HfMnAl (Amm2, No. 38) by r²SCAN+DMFT at 600 K with a fixed double counting -> magnetic-ion contribution to the states at the poorer edge of the DMFT gap (0 if there is no gap or a wide band sets it) 0.00 %
CaY4Co4RuC5 (P42/m, No. 84), double counting: fixed, bands: r2scan, kelvin: 600 by r²SCAN+DMFT at 600 K with a fixed double counting -> magnetic-ion contribution to the states at the poorer edge of the DMFT gap (0 if there is no gap or a wide band sets it) 0.00 %
LaNi8 (R-3m, No. 166), u: 4.0, double counting: fixed, bands: r2scan, kelvin: 600 by r²SCAN+DMFT at 600 K with U = 4 eV and a fixed double counting -> magnetic-ion contribution to the states at the poorer edge of the DMFT gap (0 if there is no gap or a wide band sets it) 0.00 %
Ti5Co2Pd13 (P4/m, No. 83), double counting: fixed, bands: pbesol, kelvin: 600 by PBEsol+DMFT at 600 K with a fixed double counting -> magnetic-ion contribution to the states at the poorer edge of the DMFT gap (0 if there is no gap or a wide band sets it) 0.00 %
La12CoNi6 (Im-3, No. 204), j: 0.3, double counting: fixed, bands: pbesol, kelvin: 600 by PBEsol+DMFT at 600 K with J = 0.3 eV and a fixed double counting -> magnetic-ion contribution to the states at the poorer edge of the DMFT gap (0 if there is no gap or a wide band sets it) 0.00 %
YFe2Al (Pmma, No. 51) by r²SCAN+DMFT at 600 K with a fixed double counting -> magnetic-ion contribution to the states at the poorer edge of the DMFT gap (0 if there is no gap or a wide band sets it) 0.00 %
TiMnPt2 (P4/mmm, No. 123) by PBEsol+DMFT at 600 K with a fixed double counting -> magnetic-ion contribution to the states at the poorer edge of the DMFT gap (0 if there is no gap or a wide band sets it) 0.00 %, average long-lived magnetic moment of the Mn atoms from DMFT 3.14 μ_B
Ca2Fe3RuGe4 (P1, No. 1), double counting: fixed, bands: r2scan, kelvin: 600 by r²SCAN+DMFT at 600 K with a fixed double counting -> magnetic-ion contribution to the states at the poorer edge of the DMFT gap (0 if there is no gap or a wide band sets it) 0.00 %
Fe3Cu2ZnAl4 (Pmmm, No. 47), double counting: fixed, bands: pbesol, kelvin: 600 by PBEsol+DMFT at 600 K with a fixed double counting -> magnetic-ion contribution to the states at the poorer edge of the DMFT gap (0 if there is no gap or a wide band sets it) 0.00 %
Ti2Ni3Zn (P-3m1) by r²SCAN+DMFT at 600 K with a fixed double counting -> magnetic-ion contribution to the states at the poorer edge of the DMFT gap (0 if there is no gap or a wide band sets it) 0.00 %
Co3Ni (Pm-3m), double counting: fixed, bands: pbesol, kelvin: 600 by PBEsol+DMFT at 600 K with a fixed double counting -> magnetic-ion contribution to the states at the poorer edge of the DMFT gap (0 if there is no gap or a wide band sets it) 0.00 %, average long-lived magnetic moment of the Co atoms from DMFT 0.88 μ_B
Zr3TaC4 (Pm-3m) by PBEsol+DMFT at 600 K with a fixed double counting -> magnetic-ion contribution to the states at the poorer edge of the DMFT gap (0 if there is no gap or a wide band sets it) 0.00 %
Mn2AsTe (P-6m2), double counting: fixed, bands: r2scan, kelvin: 600 by r²SCAN+DMFT at 600 K with a fixed double counting -> magnetic-ion contribution to the states at the poorer edge of the DMFT gap (0 if there is no gap or a wide band sets it) 0.00 %, average long-lived magnetic moment of the Mn atoms from DMFT 3.70 μ_B
Ni3Mo8N12 (P-31m, No. 162), double counting: fixed, bands: pbesol, kelvin: 600 by PBEsol+DMFT at 600 K with a fixed double counting -> magnetic-ion contribution to the states at the poorer edge of the DMFT gap (0 if there is no gap or a wide band sets it) 0.00 %
TiTaSi (I4/mmm, No. 139), double counting: fixed, bands: r2scan, kelvin: 600 by r²SCAN+DMFT at 600 K with a fixed double counting -> magnetic-ion contribution to the states at the poorer edge of the DMFT gap (0 if there is no gap or a wide band sets it) 0.00 %
LaMgCo2 (Pmma, No. 51), double counting: fixed, bands: pbesol, kelvin: 600 by PBEsol+DMFT at 600 K with a fixed double counting -> magnetic-ion contribution to the states at the poorer edge of the DMFT gap (0 if there is no gap or a wide band sets it) 0.00 %
Mn3C (Pnma, No. 62) by PBEsol+DMFT at 600 K with a fixed double counting -> magnetic-ion contribution to the states at the poorer edge of the DMFT gap (0 if there is no gap or a wide band sets it) 0.00 %
ZrTiFe4 (F-43m, No. 216), double counting: fixed, bands: r2scan, kelvin: 600 by r²SCAN+DMFT at 600 K with a fixed double counting -> magnetic-ion contribution to the states at the poorer edge of the DMFT gap (0 if there is no gap or a wide band sets it) 0.00 %
NaCo9Si4 (I4/mcm, No. 140), double counting: fixed, bands: pbesol, kelvin: 600 by PBEsol+DMFT at 600 K with a fixed double counting -> magnetic-ion contribution to the states at the poorer edge of the DMFT gap (0 if there is no gap or a wide band sets it) 0.00 %